First-principles data

compound	symmetry	system	method	remark	result
orthorhombic BaF2	Pnma, #62	point defect Y(Ba)	r2SCAN with HSE06 band edges	-	zero-phonon transition energy for hole capture by the q = 0 defect 8.23 eV; relaxation energy for hole capture in charge state 0 2.50 eV; PL peak position for radiative hole capture by the 0 charge state 5.73 eV; 300 K emission peak width (FWHM) for capture of a VBM hole by the 0 charge state 0.88 eV
Ga4GeSb2Te	I-42m	Sb vacancy	r2SCAN+rVV10 with HSE06 band edges	further charges may be stable	zero-phonon energy for electron capture at a centre of charge +1 0.54 eV; reorganisation energy λ for electron capture by a centre of charge +1 0.29 eV; average phonon energy for electron capture in charge state +1 9 meV; lower bound to the Huang-Rhys S factor for electron capture at a centre in charge state +1 31.2; classical activation energy for non-radiative electron capture by a centre of charge +1 0.05 eV